| crystal | space group | system | functional | remark | result |
|---|---|---|---|---|---|
| defect chalcopyrite HgGa₂S₄ | - | holes | HSE06 + SOC | - | peak relaxation-time-normalized power factor at room temperature 25 ×10¹⁰ W/(m K² s); peak relaxation-time-normalized power factor at 600 K 53 ×10¹⁰ W/(m K² s); peak relaxation-time-normalized power factor at 900 K 65 ×10¹⁰ W/(m K² s) |
| Cs₂IrTe₃O₁₂ | C2/m | T/K = 600 | r2SCAN | - | percentage ratio of third-order to harmonic forces under classical thermal sampling 21; four-phonon percentage of the total scattering rate of heat-carrying phonons 24; percent of lattice heat conduction due to interband phonon tunneling 27 |
| Ag₃PtF₇ | Cm | - | r2SCAN | - | 11 component of the elastic stiffness tensor in Voigt notation 55.7 GPa; 12 component of the elastic stiffness tensor in Voigt notation 42.2 GPa; 13 component of the elastic stiffness tensor in Voigt notation 41.0 GPa; 22 component of the elastic stiffness tensor in Voigt notation 61.0 GPa; 23 component of the elastic stiffness tensor in Voigt notation 44.9 GPa; 33 component of the elastic stiffness tensor in Voigt notation 64.5 GPa |
| Li₃Ca₂TaS₆ | C2/m | - | r2SCAN | - | energy above the hull (EAH) 40 meV atom⁻¹; energy of cohesion 4.59 eV/atom; density 3.34 g/cm3; formation enthalpy with spin-orbit coupling -1.705 eV/atom |
| Mn₂VSbO₆ | P2₁/c | - | r2SCAN+U | - | mean Bader charge on manganese atoms 1.54 e; mean Bader charge on vanadium atoms 1.99 e; mean Bader charge on antimony atoms 3.05 e; mean Bader charge on oxygen atoms -1.35 e |
| Cs₂InI₅ | I4mm | - | r2SCAN+rVV10 | - | Bader volume averaged over Cs sites 42.1 Å³; Bader volume averaged over In sites 19.7 Å³; Bader volume averaged over I sites 52.6 Å³ |
| Na₂Zn₂Si₂O₇ | C222₁ | (001) surface plane | r2SCAN | may be polar | surface formation energy 1.2 J/m^2 |
| C₂H₈AgN₂O₄Re | P-1 | - | r2SCAN+rVV10 | - | main component Vzz of the EFG tensor at Ag -27.8 ×10²¹ V/m²; quadrupole asymmetry parameter for silver 0.22; main component Vzz of the EFG tensor at Re -3.65 ×10²¹ V/m²; quadrupole asymmetry parameter for rhenium 0.50; size of the Re NMR quadrupolar coupling CQ 171 MHz; frequency of the uppermost Re NQR line 49.1 MHz |
| PdSnS | Pca2₁ | holes | HSE06 + SOC | - | Seebeck coefficient at 600 K and a carrier concentration of 1e+18 cm⁻³ -44 uV/K; Seebeck coefficient at 600 K and a carrier concentration of 1e+19 cm⁻³ 345 uV/K; Seebeck coefficient at 600 K and a carrier concentration of 1e+20 cm⁻³ 260 uV/K; Seebeck coefficient at 600 K and a carrier concentration of 1e+21 cm⁻³ 93 uV/K |
| HgCd3Te4 | P-4m2 | at 300 K | r2SCAN+rVV10 | - | lattice thermal conductivity along the a axis 1.1 W/mK; lattice thermal conductivity κl in the b direction 1.1 W/mK; lattice thermal conductivity along [001] 0.84 W/mK |
| CaWN₃ | C2/m | - | r2SCAN | - | conduction-band density-of-states effective mass 1.5 m₀; conduction band effective density of states Nc at room temperature 4.8e+19 per cm³; energy distance from the lowest conduction band to the next 0.61 eV; effective mass of holes 2.2 m₀; mdh* 8.2 m₀; effective density of states in the valence band at room temperature 5.9e+20 per cm³ |
| Fd-3m LaNi2(111) on P63/mmc BN(0001) | - | - | r2SCAN+rVV10 | - | shortest distance across the interface 2.07 Å; interface dipole potential 0.84 eV |